KSr7Ir4Ta4O24 (P1); r²SCAN (remark: the magnetic order is undecided); total magnetic moment: 0.96 μB/formula unit
Ni6V2O9 (C2/m); HSE06; magnetic moment: 0.00 μB per formula unit
CdZnS₂ (Pmc2₁, No. 26); r²SCAN+rVV10; total magnetic moment per formula unit: 0.00 μB
Ba₂GdRuO₆ (C2/m, No. 12); PBE+U; net magnetic moment: 0.00 μB per formula unit
Bi2O2SeCl (P4/nmm); r²SCAN+rVV10; net moment: 0.00 μB/formula unit
TiVF₆ (Fm3̄m, No. 225); r²SCANh; total spin moment per formula unit: 0.00 μB
Ba₃MgZn₃ (Cmcm, No. 63); r²SCAN; net magnetic moment: 0.37 μB/formula unit
Ni₅Si₂ (Cccm, No. 66); r²SCAN; magnetic moment: 0.00 μB per formula unit
PbBr₂ (P4₂/mnm, No. 136); r²SCAN+rVV10; total spin moment: 0.00 μB per formula unit
Cs₂LiAlAs₂ (Ibam, No. 72); r²SCAN+rVV10; net moment per formula unit: 0.00 μB
K₂FeNb₅O₁₅ (Cmmm, No. 65); PBE+U (remark: another spin order may be lower); magnetic moment: 4.99 μB/formula unit
InSbSiSe5 (P3m1); r²SCAN+rVV10; net magnetic moment: 0.00 μB/formula unit